Calculated properties

Task: estimate the DFT (r2SCAN) result for Na2PO3F (P212121).
Answer: mass per unit volume 2.72 g/cm^3

Q: What does DFT (r2SCAN) give for a-Zr–Y (51 at.% Zr and 49 at.% Y) (remark: a learned potential made the glass; some cells are partly ordered)?
A: The dens. is 5.36 g/cm^3.

Task: estimate the DFT (r2SCAN) result for elemental silver (Im-3m, #229) (remark: elastically unstable).
Answer: mass per unit volume 10.3 g/cm^3
In experiments on Ag (Fm-3m), the density is 10.5 g/cm³ (pure).

Q: What does DFT (r2SCAN) give for amorphous Fe61B33Ta6 (remark: a learned potential made the glass)?
A: The mass density ρ_m is 8.080 g/cm^3 and the energy of formation is -0.055 eV per atom.

Task: estimate the DFT (r2SCAN) result for Rb3Y2ScSe2S4 (P-3m1, #164).
Answer: mass per unit volume 3.85 g/cm^3, decomposition energy (negative if stable) 6 meV/atom and cohesive energy of the solid 4.67 eV per atom

Q: What does r2SCAN+rVV10 give for non-crystalline SiBiHfOx (Si:Bi:Hf = 60:25:15) (remark: a learned potential made the glass)?
A: The mass density ρ_m is 4.907 g/cm^3, the modulus of elasticity is 62.924 GPa, the average coordination number of the cations is 4.483, the mean bond distance is 1.883 angstrom and the energy of formation is -2.724 eV per atom.

Q: What does r2SCAN+rVV10 give for Cr4Zr3Se12 (P-3m1, #164)?
A: The mass per unit volume is 5.46 g/cm^3 and the cohesive energy of the solid is 4.57 eV per atom.

Task: estimate the DFT (r2SCAN) result for Ba4MgAg (P4/mmm, #123).
Answer: mass per unit volume 3.98 g/cm^3